Computed values

Compound & Symmetry & System & Method & Longest Cd–neighbour distance in the first coordination sphere [Å] & Change in cell volume [%] \\
\hline
Cd₃S₂Se & Immm & P = 0.5 GPa & HSE06 & 2.824 & -0.644 \\